{"formula": "ZnGaAlTe4", "sg": "I-4", "xc": "r²SCAN and r²SCAN+rVV10", "remark": "signs depend on the cell's orientation", "Pockels tensor component r63 [pm/V]": -4.18, "Pockels tensor component r41 [pm/V]": -4.05, "Pockels tensor component r51 [pm/V]": 0.54, "Pockels tensor component r13 [pm/V]": 0.49}
{"formula": "BaSrBeAs2", "sg": "Cmc2_1", "xc": "r2SCAN meta-GGA", "mean atomic volume [Å³/atom]": 29.0}
{"formula": "AuNbSe4", "sg": "C2/m", "xc": "r²SCAN+rVV10", "theoretical Eg [eV]": 0.00}
{"formula": "MgP", "sg": "P4_2/mnm", "case": "T/K = 300", "xc": "r2SCAN meta-GGA", "frequency at which the normalised accumulated lattice thermal conductivity for 100 nm crystallites reaches 50% [cm⁻¹]": 100, "frequency at which the normalised accumulated lattice thermal conductivity for 100 nm crystallites reaches 90% [cm⁻¹]": 241}
{"formula": "Sr3MnN4", "sg": "P1", "case": "(010) surface, ending in Sr over N and Sr", "xc": "r2SCAN meta-GGA", "vacuum work function [eV]": 2.38}
{"formula": "Ti2C (dititanium carbide)", "sg": "P4_2/mnm", "xc": "r2SCAN meta-GGA", "electronic DOS in a window of about ±0.2 eV centered on the Fermi energy [states/eV per atom]": 0.614, "directionally averaged bare plasma frequency [eV]": 3.944, "directionally averaged resistivity–mean free path product [10⁻¹⁶ Ω m²]": 11.33}
{"formula": "CaTe2O5", "sg": "P2_1/c", "xc": "B3LYP", "total (electronic + ionic) dielectric constant": 11.7, "observed": "CaTe2O5 (phase not stated): static permittivity = 19.3 (ceramic, at 10 GHz)"}
{"formula": "LaAu2ZnGa2", "sg": "P-3m1", "xc": "r2SCAN meta-GGA", "Drude plasma frequency [eV]": 5.02, "rms Fermi velocity ⟨v_F²⟩^(1/2) [×10⁵ m/s]": 6.48, "figure of merit ρ0λ [×10⁻¹⁶ Ω m²]": 13.5, "smallest principal plasma frequency [eV]": 3.84, "max. plasma freq. [eV]": 5.52, "resistivity scaling figure of merit ρλ for the best axis [×10⁻¹⁶ Ω m²]": 11.7}
{"formula": "rhombohedral erbium oxyfluoride", "case": "T/K = 600", "xc": "r2SCAN meta-GGA", "3rd-order/2nd-order force ratio in percent for thermal displacements with classical statistics": 21, "% of heat-carrying phonon scattering from 4ph processes": 10, "coherence contribution to lattice thermal conductivity in percent": 15}
{"formula": "K5AgSb2", "sg": "R-3m", "xc": "r²SCAN+rVV10", "distance between the nearest silver and antimony atoms [Å]": 2.66, "distance between the nearest potassium and antimony atoms [Å]": 3.49, "distance between the nearest potassium and silver atoms [Å]": 3.57, "closest K–K contact distance [Å]": 3.71}
{"formula": "Ag9Cu", "sg": "Pmmm", "xc": "DFT (PBEsol)", "mean atomic volume [Å³/atom]": 16.2}
{"formula": "Ca6VN5", "sg": "P6_3/mcm", "xc": "r2SCAN meta-GGA", "E_f [eV atom⁻¹]": -1.14}
{"formula": "Nd2HgO4", "sg": "C2/m", "xc": "r2SCAN meta-GGA", "1D u_rms(Nd) at 298 K [Å]": 0.069, "1D u_rms(Hg) at 298 K [Å]": 0.093, "1D u_rms(O) at 298 K [Å]": 0.087}
{"formula": "Sr2YMoO6", "sg": "C2/m", "xc": "r²SCAN+U", "mean Bader atomic volume of strontium [Å3]": 16.8, "mean Bader atomic volume of yttrium [Å3]": 11.9, "mean Bader atomic volume of molybdenum [Å3]": 9.2, "mean Bader atomic volume of oxygen [Å3]": 14.2}
{"formula": "ZnBeS2", "sg": "Pna2_1", "case": "substitutional P on the S site", "xc": "the study of a defect in DD-RSH-CAM (with r²SCAN's lattice and size correction)", "EC − ED (DD-RSH-CAM) [eV]": 3.95, "EA − E_VBM of the defect (DD-RSH-CAM) [eV]": 1.52, "DD-RSH-CAM depth of the defect's deepest level from the nearer band edge [eV]": 1.52}
{"formula": "CsY2TlSe4", "sg": "P-6m2", "case": "-0.5% [0001] uniaxial strain", "xc": "DFT (PBEsol)", "lowest Γ-point phonon frequency excluding acoustic modes (imaginary reported as negative) [cm⁻¹]": 38.05, "direction-averaged optical dielectric constant": 6.997, "static refractive index n(0) averaged over directions": 2.645, "birefringence (ne − no)": -0.093}